r²SCAN+rVV10 predicts that a film of hexagonal Cr$_{2}$AlC(0001) on cubic HfO$_{2}$(111) has a shortest interfacial contact distance of 2.00 Å and an interfacial dipole energy of 0.81 eV.
r²SCAN+rVV10 gives a film of hexagonal Cr$_{2}$AlC(0001) on cubic BAs(110) a shortest interfacial contact distance of 2.03 Å and an interfacial dipole energy of -0.267 eV.
r²SCAN+rVV10 gives a film of rhombohedral Al$_{6}$Ge$_{5}$(10$\bar{1}$1) on hexagonal ZnO(11$\bar{2}$0) a shortest interfacial contact distance of 1.77 Å and an interfacial dipole energy of -0.102 eV.
r²SCAN+rVV10 gives a film of hexagonal TaB$_{2}$(10$\bar{1}$2) on cubic CdTe(110) a shortest interfacial contact distance of 2.33 Å and an interfacial dipole energy of -0.0243 eV.
r²SCAN+rVV10 gives a film of hexagonal MoTe$_{2}$(0001) on cubic C(100) a shortest interfacial contact distance of 2.33 Å.
r²SCAN+rVV10 gives a film of tetragonal TiGa$_{3}$(112) on SiC(110) [F$\bar{4}$3m] a shortest interfacial contact distance of 2.07 Å and an interfacial dipole energy of -0.99 eV.
r²SCAN+rVV10 gives F-43m ZnSe(110) on P63/mmc LiO(10-12), fit 3 a shortest interfacial contact distance of 1.96 Å.
r²SCAN+rVV10 predicts that a film of trigonal TiSe$_{2}$(0001) on rhombohedral LaSb$_{5}$O$_{12}$(10$\bar{1}$1) has a shortest interfacial contact distance of 1.74 Å and an interfacial dipole energy of -1.37 eV.
r²SCAN+rVV10 gives a film of trigonal Co$_{2}$AlSi$_{2}$(01$\bar{1}$1) on orthorhombic Ba$_{2}$In$_{2}$O$_{5}$(100) a shortest interfacial contact distance of 1.61 Å.
r²SCAN+rVV10 predicts that a film of cubic ZrB$_{12}$(110) on orthorhombic perovskite GdGaO$_{3}$(100) has a shortest interfacial contact distance of 1.45 Å and an interfacial dipole energy of 0.859 eV.
r²SCAN+rVV10 predicts that a film of face-centered cubic Rh(111) on monoclinic B$_{4}$C(010) has a shortest interfacial contact distance of 1.99 Å.
r²SCAN+rVV10 predicts that a film of benitoite-type BaTiSi$_{3}$O$_{9}$(0001) on zircon-type ZrSiO$_{4}$(100) has a shortest interfacial contact distance of 1.64 Å.
r²SCAN+rVV10 gives P6422 TaSi2(0001) on R-3m Sb2Te2Se(0001) a shortest interfacial contact distance of 2.88 Å and an interfacial dipole energy of 0.10 eV.
r²SCAN+rVV10 predicts that a film of cuprite Cu$_{2}$O(110) on orthorhombic InOF(101) has a shortest interfacial contact distance of 1.84 Å.
r²SCAN+rVV10 gives a film of CrB-type NiB(010) on hexagonal K$_{3}$Sb(10$\bar{1}$1) a shortest interfacial contact distance of 2.43 Å and an interfacial dipole energy of 3.53 eV.
r²SCAN+rVV10 gives Fm-3m Ag(110) on Pnma Sb2Se3(101), fit 4 a shortest interfacial contact distance of 2.58 Å and an interfacial dipole energy of -0.778 eV.